Simulation summary

Calculations on tetragonal TiMoCu₆ in P4/mmm, #123 with PBEsol+DMFT yield an electronic specific heat coefficient of 12.568 mJ/(mol K²).

Calculations on orthorhombic TiMnB₃ in Cmcm, #63 with r²SCAN yield an energy above the hull (EAH) of 26 meV atom⁻¹, a cohesive energy of the solid of 6.13 eV atom⁻¹, a density of states at the Fermi level of 0.22 per eV per atom, a γ_band of 2.55 mJ/(mol K²) and a density of 5.28 g/cm3.

With r²SCAN, we obtain for ZrRhPdCu in Pmmm an energy above the hull (EAH) of 3 meV atom⁻¹, a cohesive energy of the solid of 5.44 eV atom⁻¹, a density of states at the Fermi level of 0.18 per eV per atom, a γ_band of 1.72 mJ/(mol K²) and a density of 10.04 g/cm3.

With r²SCAN, we obtain for orthorhombic Fe₃CoNi₂ in Cmmm, #65 an energy above the hull (EAH) of 78 meV atom⁻¹, a cohesive energy of the solid of 4.74 eV atom⁻¹, a density of states at the Fermi level of 0.70 per eV per atom, a γ_band of 9.90 mJ/(mol K²) and a density of 8.37 g/cm3.

With r2SCAN+rVV10, we obtain for monoclinic Rb₂Al₂Sb₃ in C2/m, #12 a heat capacity at 50 K and constant volume of 83.3 J/(mol K), a heat capacity at 100 K and constant volume of 128.8 J/(mol K), a heat capacity at 200 K and constant volume of 158.9 J/(mol K), a heat capacity at 298 K and constant volume of 166.6 J/(mol K), a heat capacity at 600 K and constant volume of 172.9 J/(mol K) and a heat capacity at 1000 K and constant volume of 173.6 J/(mol K).

With r²SCAN, we obtain for CrNiIr2 in Pmmm an energy above the hull (EAH) of 83 meV atom⁻¹, a cohesive energy of the solid of 5.70 eV atom⁻¹, a density of states at the Fermi level of 1.08 per eV per atom, a γ_band of 10.20 mJ/(mol K²), a density of 15.89 g/cm3 and an E_form (SOC) of -0.111 eV atom⁻¹.

With r²SCAN, we obtain for monoclinic La₄CoSn in C2/m, #12 an energy above the hull (EAH) of 41 meV atom⁻¹, a cohesive energy of the solid of 4.32 eV atom⁻¹, a density of states at the Fermi level of 0.71 per eV per atom, a γ_band of 9.96 mJ/(mol K²), a density of 6.76 g/cm3 and an E_form (SOC) of -0.373 eV atom⁻¹.

Calculations on tetragonal Y₂RuSi₂ in P4/mbm, #127 with r²SCAN yield an energy above the hull (EAH) of 110 meV atom⁻¹, a cohesive energy of the solid of 5.59 eV atom⁻¹, a density of states at the Fermi level of 0.45 per eV per atom, a γ_band of 5.25 mJ/(mol K²) and a density of 5.82 g/cm3.

Calculations on tetragonal VPd₆In in P4/mmm, #123 (P = 10 GPa) with PBEsol+DMFT yield an electronic specific heat coefficient of 25.312 mJ/(mol K²).

With r2SCAN+rVV10, we obtain for orthorhombic MgZnSe₂ in Pmc2₁, #26 a phonon entropy Sph(50 K) of 18.4 J/(mol K), a phonon entropy Sph(100 K) of 50.0 J/(mol K), a phonon entropy Sph(200 K) of 102.0 J/(mol K), a phonon entropy Sph(298 K) of 137.6 J/(mol K), a phonon entropy Sph(600 K) of 204.8 J/(mol K) and a phonon entropy Sph(1000 K) of 255.2 J/(mol K).

With PBEsol+DMFT, we obtain for Ru4PdGa5 in P4/mmm an electronic specific heat coefficient of 22.73 mJ/(mol K²).

With r²SCAN, we obtain for cubic Na₃SbS₃ in P2₁3, #198 a phonon entropy Sph(50 K) of 32.2 J/(mol K), a phonon entropy Sph(100 K) of 94.5 J/(mol K), a phonon entropy Sph(200 K) of 190.4 J/(mol K), a phonon entropy Sph(298 K) of 254.1 J/(mol K), a phonon entropy Sph(600 K) of 372.4 J/(mol K) and a phonon entropy Sph(1000 K) of 460.6 J/(mol K).